Calculated properties

Compound; Space group; Case; Functional; G0W0 correction to the HSE06 band gap [eV]
ScAl4CON3; R3m; start: HSE06; derived from G0W0@HSE06; 0.68
Sr2NH; R-3m; -; derived from G0W0@HSE06; 0.49